First-principles data

With r²SCAN, we obtain for Ba3SrO4 (Pm-3m) a conventional cell volume (8 atoms) of 163.0 Å³. With GGA-PBE, we obtain for Ta2Nb5N7 (C2/m) a volume of the unit cell (28 atoms) of 301.9 Å³.